Simulation summary

Formula, Space group, Functional, Remark, Magnetic moment per formula unit [μB]
FePt2, I4/mmm, r2SCAN+rVV10, -, 3.89
InGaN2, No. 26, r2SCAN+rVV10, -, 0.00
BaAl2O(BO3)2, No. 5, DFT-r2SCAN, -, 0.00
BaZrMo2S6, No. 174, DFT-r2SCAN, -, 0.00
rhombohedral Ba2BiTaO6, -, r2SCAN+rVV10, -, 0.00
Cr5NiPt2N2, No. 139, DFT-PBEsol, doubtful; another spin order may be lower, 3.56
Zn15Al, No. 187, r2SCAN+rVV10, -, 0.00
FePtNi2, No. 22, DFT-PBEsol, another spin order may be lower, 4.36
TlU2O6, Cmme, DFT-r2SCAN, -, 1.00
LaMn2SiN, No. 63, DFT-PBEsol, -, 0.00
CsSnN, No. 216, vdW-DF3-opt2, -, 0.00
MnFe3Ni2, No. 99, DFT-r2SCAN, doubtful: it relaxed to a cell whose proportions differ from the given one's by over 8%; another spin order may be lower, 14.23
LiPrTe, No. 129, DFT-r2SCAN, 4f moments left out, 0.00
RbFeF6, No. 166, MS-B86bl, another spin order may be lower, 3.00
Sr3RhZn3, C2/m, r2SCAN+rVV10, -, 0.00
full-Heusler Co2ZrGa, Fm-3m, DFT (LDA), -, 0.25
Sc2MnPd, No. 123, DFT-r2SCAN, -, 3.3
CaTi3O7, C2/c, r2SCANh, -, 0.00
MnCuIn4, No. 97, MS2, not the ground state, 2.98
RbInZrBr6, No. 146, r2SCAN+rVV10, -, 0.00
DyMg2Rh3, No. 123, DFT-r2SCAN, 4f moments left out, 0.00
AgAlSi3O8, No. 2, DFT-r2SCAN, -, 0.00
ThNi3, R-3m, r2SCAN+rVV10, -, 0.00
SrZrSeS2, No. 62, r2SCANh, -, 0.00
ZrNbFe3Co, No. 160, DFT-r2SCAN, not the ground state; doubtful, 5.81
Mo3Mn2C, No. 4, DFT-r2SCAN, -, 2.86
NbNiCo2, No. 123, SOGGA11, -, 0.70
NaCuCl2, No. 166, DFT-r2SCAN, -, 0.00
MgNiTi2O6, No. 146, r2SCAN+U, -, 0.00
Zn3GeO5, No. 4, DFT-r2SCAN, -, 0.00
RaBaH4, No. 26, DFT-r2SCAN, -, 0.00
MnPd5Ni6, P4/mmm, MS2, another spin order may be lower, 10.54